Computed values

NaLaRuTaO6 (space group F-43m)
functional: DFT (PBEsol)
remark: another spin order may be lower
total spin moment: 0.59 μB per formula unit

Sr2FeWO6 (space group Fm-3m)
functional: r2SCAN meta-GGA
remark: another spin order may be lower
total spin moment: 4.0 μB per formula unit

YSb3Se6 (space group R3m)
functional: r2SCAN+D4
total spin moment: 0.00 μB per formula unit

MgScCo3Ni (space group R3m)
functional: DFT (PBEsol)
total spin moment: 3.27 μB per formula unit

BaAu2SiTe4 (space group I222)
functional: r2SCAN+rVV10
total spin moment: 0.00 μB per formula unit

AgCuCdSiSe4 (space group I-4)
functional: r2SCAN meta-GGA
total spin moment: 0.00 μB per formula unit

ZrTiS6 (space group Pm)
functional: r2SCAN+rVV10
total spin moment: 0.00 μB per formula unit

Tl3GaF6 (space group C2/m)
functional: r2SCAN+rVV10
total spin moment: 0.00 μB per formula unit